DFT results

zirconium disilicide (Cmcm, no. 63) | r2SCAN | volume of the conventional unit cell (Z = 4) 201.0 Å³
Zn3Fe2Al4Te12 (I-42m) | r2SCAN+rVV10 | volume of the conventional unit cell (42 atoms) 1252 Å³